We ran r2SCAN+rVV10 on a (001) slab of Rb2CaCl4 (I4/mmm, No. 139) and found that its γ_surf is 0.19 J/m^2.

We ran r²SCAN on Ce(AsO4)F (Pnma, No. 62) and found that its B/G ratio is 2.46, its v_l is 5.62 km/s, its transverse speed of sound is 2.88 km/s, its average sound speed v_avg is 3.23 km/s, its characteristic Debye temperature Θ is 392 K and its amorphous limit of the lattice thermal conductivity is 1.1 W/mK.